HSE06 run on H5BNCl (space group Cmc21) finished: computed minimum vertical gap between the valence and conduction bands = 7.38 eV, computed band gap with SOC = 7.20 eV
r²SCAN run on La2Au3Zn (space group Fmmm) finished: calculated density = 10.8 g/cm3
HSE06 run on InNiNb (space group F-43m) finished: high-frequency dielectric constant = 42.4, index of refraction (n) = 6.51, optical birefringence = 0.000, reflectance in the transparent region below the gap = 0.539, electronic polarizability = 11.8 Å³ per formula unit
r2SCAN+U+rVV10 run on VRb2CsCl6 (space group P21/m) finished: ⟨V_Bader⟩(Cs) = 37.3 Å^3, ⟨V_Bader⟩(Rb) = 27.9 Å^3, ⟨V_Bader⟩(V) = 9.3 Å^3, ⟨V_Bader⟩(Cl) = 32.0 Å^3
r²SCAN run on In3Pt2Ba4 (space group C2/m) finished: interband contribution to ε2 at 3 eV = 7.3, interband contribution to ε2 at 5 eV = 3.9
r2SCAN+U run on MoInSr2O6 (space group I4/mmm) finished: E_hull = 48 meV per atom, calculated density = 5.95 g/cm3
PBEsol run on SnHfO4 (space group P2/c) (remark: without LO-TO splitting) finished: maximum zone-center phonon frequency (no LO-TO splitting) = 759 cm^-1
r²SCAN run on MgAg3F7 (space group C2/m) finished: modulus of rigidity (G) = 20.2 GPa, Young's modulus (Y) = 54.8 GPa, Poisson coefficient = 0.35, calculated density = 5.44 g/cm3, bulk modulus = 54.9 GPa, universal elastic anisotropy index = 1.3
LDA run on Sr2Ba2SeSTe2 (space group Pmm2), 1 + 1 superlattice finished: hole effective mass (harmonic mean over directions) = 0.411 m_0
DD-r2SCANH run on Au2CaSiS4 (space group I222) finished: computed energy gap = 2.70 eV
r2SCAN+rVV10 run on Ag(110) [Fm-3m]/CaSnO3(100) [Pnma] interface, lattice match 3 finished: shortest interfacial contact distance = 2.31 Å, interfacial dipole energy = -0.452 eV
r²SCAN run on ScNiAl2 (space group Cmcm) finished: ⟨V_Bader⟩(Sc) = 11.5 Å^3, ⟨V_Bader⟩(Ni) = 26.9 Å^3, ⟨V_Bader⟩(Al) = 12.3 Å^3
r²SCAN run on RuMnAs (space group P-62m) finished: modulus of rigidity (G) = 74 GPa, Young's modulus (Y) = 195 GPa
r2SCAN+rVV10 run on 1L BiOCl in contact with NbN(100) finished: interlayer spacing at the contact = 2.779 Å, WF of the contact = 3.140 eV, vacuum level (VL) shift due to the added sheet = 0.954 eV
r²SCAN run on Mg3Pd4Sn2 (space group P-3m1) finished: formation energy per atom = -0.61 eV atom⁻¹
r2SCAN+rVV10 run on RuMgBaP (space group P4/nmm) finished: unsigned quadrupole coupling constant (QCC) of Mg = 2.04 MHz, highest ν_NQR(Mg) = 0.611 MHz, EFG Vzz (Ru) = 4.57 ×10²¹ V/m², asymmetry parameter η of the Ru EFG tensor = 0.00, unsigned quadrupole coupling constant (QCC) of Ru = 50.8 MHz, highest ν_NQR(Ru) = 15.2 MHz
r²SCAN run on Ti8C2N3 (space group C2/m), (001) slab, terminated by half a plane of N, with 4 Ti beneath finished: electron work function = 4.76 eV
r²SCAN run on Al8Cr4Tb (space group I4/mmm) (remark: metallic, and in good metals electrons carry most of the heat) finished: B/G ratio = 1.13, longitudinal sound velocity = 6.82 km s⁻¹, vt = 4.34 km s⁻¹, average sound velocity = 4.77 km s⁻¹, θ_Debye = 561 K, glass limit of κ_lat = 1.3 W/(m·K)
r2SCAN+rVV10 run on F-43m CdTe(110) on Fm-3m RbI(110) finished: work of interfacial separation = 0.192 J m-2, shortest interfacial contact distance = 2.95 Å, interfacial dipole energy = 0.582 eV
r²SCAN run on AlIrNiHf (space group F-43m) finished: Al 3p orbital occupancy per atom = 2.4, occupied Al 3p band centre relative to EF = -3.99 eV
r²SCAN run on LaPdAl5 (space group P4/mmm) finished: mean imaginary dielectric constant ε₂ due to interband transitions at wavelengths of 800 to 2500 nm = 24
r2SCAN+U run on La4MgMo2O12 (space group P-1) finished: La 5d orbital occupancy per atom = 1.1, occupied La 5d band center relative to the valence band maximum = -3.90 eV, La 4f orbital occupancy per atom = 0.2, occupied La 4f band center relative to the valence band maximum = -2.90 eV, Mo 4d orbital occupancy per atom = 3.5, occupied Mo 4d band center relative to the valence band maximum = -4.74 eV
r2SCAN+rVV10 run on SrCaMnSe3 (space group Pnma) finished: Mn–Se nearest-neighbor distance = 2.47 Å, Sr–Se nearest-neighbor distance = 3.07 Å, Ca–Se nearest-neighbor distance = 3.08 Å
r²SCAN run on sodalite-type Al6Ca4O13, neutral oxygen vacancy, O-rich finished: formation energy = 6.17 eV